DFT results

Q: What does rigid-ion Morse (force field) give for MgO4Zn3 (I-42m, No. 121)?
A: The conventional cell volume is 188.3 Å³, the number of formula units Z is 2 and the volume per atom is 11.77 Å³.

Task: estimate the r²SCAN+D4 result for F12Hg3Sb2 (P-1, No. 2).
Answer: conventional cell volume (17 atoms) 316.9 Å³

Q: What does DFT-PBE give for AlAuCaLi (F-43m, No. 216)?
A: The conventional cell volume is 302.9 Å³ and the number of atoms in the cell is 16.

Task: estimate the r²SCAN+rVV10 result for 3R β-indium(III) selenide.
Answer: conventional cell volume (hexagonal axes) 381.4 Å³ and number of formula units Z 3

Q: What does DFT-PBEsol give for Al6Co5Ru (Cmmm, No. 65)?
A: The conventional cell volume is 278.5 Å³ and the number of atoms in the cell is 24.

Q: What does N12 give for BaPbSr (P4/nmm, No. 129)?
A: The conventional cell volume is 260.8 Å³, the number of atoms in the cell is 6 and the volume per atom is 43.46 Å³.

Task: estimate the MACE-MPA-0 (machine-learned potential) result for GePd4Si (Pmmn, No. 59).
Answer: conventional cell volume 179.1 Å³, number of formula units Z 2 and volume per atom 14.92 Å³

Q: What does DFT-PBEsol give for In2Ga6As2Bi5Sb (Fmm2)?
A: The conventional cell volume (Z = 4) is 1940 Å³ and the volume per atom is 30.32 Å³.

Q: What does DFT-HSE06 give for Lu3O6Y (R3, No. 146)?
A: The conventional cell volume (hexagonal axes) is 417.0 Å³ and the number of atoms in the cell is 30.

Q: What does OFR2 give for Mo3NbRu4 (P-6m2, No. 187)?
A: The conventional cell volume (Z = 1) is 117.3 Å³.

Task: estimate the DFT-r2SCAN result for N2S2SiV2 (P-6m2, No. 187).
Answer: conventional cell volume (7 atoms) 80.78 Å³ and volume per atom 11.54 Å³

Q: What does DFT-PBEsol give for Au3Zn2 (C2/m, No. 12)?
A: The conventional cell volume is 156.8 Å³ and the number of atoms in the cell is 10.

Q: What does r²SCAN+D3(BJ) give for C14H24Sn2 (C2/m)?
A: The conventional cell volume is 847.9 Å³, the number of formula units Z is 2 and the volume per atom is 10.60 Å³.

Q: What does PET-OMAD-S+D3(BJ) (machine-learned potential) give for tungsten oxytetrachloride (P-1, No. 2)?
A: The conventional cell volume is 266.8 Å³, the number of atoms in the cell is 12 and the volume per atom is 22.23 Å³.

Q: What does DFT-PBEsol give for FeSi-type chromium monosilicide?
A: The conventional cell volume (Z = 4) is 94.08 Å³.

Q: What does DFT-r2SCAN give for MnMoN2 (Pbcm, No. 57)?
A: The conventional cell volume (Z = 4) is 160.6 Å³.

Task: estimate the DFT-PBE result for NbRe2Ta (P2/m, No. 10).
Answer: conventional cell volume 65.29 Å³, number of formula units Z 1 and volume per atom 16.32 Å³

Task: estimate the DFT-PBE result for titanium disilicide (Fm-3m, No. 225).
Answer: conventional cell volume 211.5 Å³, number of formula units Z 4 and volume per atom 17.62 Å³

Q: What does DFT-HSE06 give for AlAu8 (I4/mmm, No. 139)?
A: The conventional cell volume is 310.3 Å³ and the number of formula units Z is 2.

Task: estimate the N12 result for MnPb2 (I4/mcm, No. 140) (remark: not the ground state).
Answer: conventional cell volume 265.0 Å³ and number of atoms in the cell 12

Q: What does PBE+D3(BJ) give for sodium nitrite (Imm2, No. 44)?
A: The conventional cell volume is 107.1 Å³ and the number of formula units Z is 2.

Task: estimate the DFT-HSE06 result for Hg2MgSe4Zn (P-42m, No. 111).
Answer: conventional cell volume 215.9 Å³, number of formula units Z 1 and volume per atom 26.99 Å³

Q: What does DFT-r2SCAN give for AlN6P2Ta (C2/c, No. 15)?
A: The conventional cell volume is 390.8 Å³, the number of formula units Z is 4 and the volume per atom is 9.770 Å³.

Task: estimate the DFT-PBE result for GaIn3P2Sb2 (Cmm2, No. 35).
Answer: conventional cell volume 479.3 Å³, number of formula units Z 2 and volume per atom 29.96 Å³

Task: estimate the r²SCAN+rVV10 result for orthorhombic Ga2Se3 (Imm2).
Answer: conventional cell volume (10 atoms) 246.5 Å³

Task: estimate the AM05 result for La2PdCu (P4/mmm).
Answer: conventional cell volume (Z = 1) 93.71 Å³

Q: What does r²SCAN+rVV10 give for Sb2Si2Te (P-6m2, No. 187)?
A: The conventional cell volume (5 atoms) is 131.9 Å³.

Q: What does DFT-HSE06 give for AlPd2Sn3 (Pn-3m, No. 224)?
A: The conventional cell volume is 253.5 Å³, the number of atoms in the cell is 12 and the volume per atom is 21.13 Å³.

Q: What does r²SCAN+SOC give for Nb3Ru4Zn (R-3m, No. 166)?
A: The conventional cell volume (hexagonal axes) is 363.3 Å³, the number of formula units Z is 3 and the volume per atom is 15.14 Å³.

Task: estimate the DFT-PBEsol result for Mn2Ni5Pt3 (P4/mmm, No. 123).
Answer: conventional cell volume (10 atoms) 123.4 Å³

Task: estimate the DFT-r2SCAN result for beta-cobalt pyrophosphate.
Answer: conventional cell volume 236.1 Å³ and number of atoms in the cell 22

Q: What does DFT-PBEsol give for BaS3SeSrTi (P21, No. 4) (remark: doubtful: two programs disagree under PBEsol)?
A: The conventional cell volume (Z = 2) is 374.6 Å³.